compound & space group & case & method & remark & result \\
\hline
tetragonal BaCuGa$_6$ & P4/mmm & - & r²SCAN & - & interband imaginary permittivity ε″ at 3 eV 20; interband imaginary permittivity ε″ at 5 eV 5.5 \\
monoclinic Ta$_{10}$W & C2/m & - & r²SCAN & - & D(E$_F$) with spin-orbit interaction 1.13 per eV per atom; E$_{coh}$ with spin-orbit coupling 7.54 eV/atom \\
InGaTe3 & P21/c & - & r2SCAN+rVV10 & - & calculated minimum direct band gap 0.83 eV; calculated band gap in the presence of spin-orbit coupling 0.64 eV \\
orthorhombic Ra$_3$ThS$_7$ & Imm2 & - & r2SCAN+rVV10 & - & convex hull distance ΔE$_{hull}$ 10 meV/atom; atomisation energy per atom 4.95 eV/atom; D$_{calc}$ 5.75 g/cm³; formation energy E$_f$ calculated with spin–orbit coupling (SOC) -1.961 eV/atom \\
tetragonal BaPd$_2$Sb$_2$ & I4/mmm & +2.4% uniaxial strain along [100] & HSEsol & - & calculated energy gap 0.00 eV \\
tetragonal Y$_8$Ge$_5$Te & I$\bar{4}$ & Ni substituting for Ge (site 1 of 2), 1 in 10 & HSE & - & ΔE$_{sub}$ 1.74 eV \\
wurtzite AlN & - & neutral N vacancy defect, N-rich & r²SCAN & - & ΔE$_f$ without atomic relaxation 6.88 eV; total magnetic moment change ΔM 1 μB \\
monoclinic KLiTiS$_3$ & C2/c & - & r²SCAN & - & closest Ti–S contact distance 2.21 Å; closest Li–S contact distance 2.46 Å; closest K–S contact distance 3.26 Å \\
rhombohedral ordered Ba$_{0.25}$Sr$_{0.75}$Pd$_2$ & R3m & - & r²SCAN & metallic, and in good metals electrons carry most of the heat & B/G 2.69; longitudinal elastic wave velocity (v$_l$) 3.95 km/s; transverse wave speed c$_T$ 1.97 km/s; mean sound speed 2.21 km/s; Debye characteristic temperature 240 K; lower limit of lattice thermal conductivity 0.59 W/(m·K) \\
monoclinic SrIn$_2$NpBr$_8$ & P2/m & - & r2SCAN+U & - & magnitude of the Np spin magnetic moment with spin-orbit coupling 2.87 μB \\
rhombohedral Ba$_{17}$Sr$_{12}$ & R3m & - & r²SCAN & - & elastic tensor component C$_{11}$ 15.7 GPa; elastic tensor component C$_{12}$ 6.1 GPa; elastic tensor component C$_{13}$ 7.1 GPa; elastic tensor component C$_{33}$ 13.0 GPa; elastic tensor component C$_{44}$ 4.6 GPa; elastic tensor component C$_{14}$ -1.5 GPa \\
hexagonal NbNi$_6$Al & P$\bar{6}$m2 & - & r²SCAN & - & DOS at the Fermi level 0.31 per eV per atom \\
orthorhombic Ta$_3$V$_3$Se$_4$ & Amm2 & - & LDA & - & electronic density of states near the Fermi level (within about 0.4 eV) 0.845 states/eV per atom \\
hexagonal Mg$_8$ZnN$_6$ & P6$_3$/mcm & - & GW (G0W0 from r2SCAN) & - & calculated energy gap 2.62 eV \\
monoclinic CsAgTeS$_3$ & P2$_1$/c & Cd substituting for Ag, 1 in 4 & r²SCAN & doubtful & net μ$_{spin}$ per cell 1 μB \\
ν-DyBO$_3$ & P$\bar{1}$ & - & r²SCAN & without LO-TO splitting & highest-frequency Γ mode without LO–TO splitting 1367 1/cm \\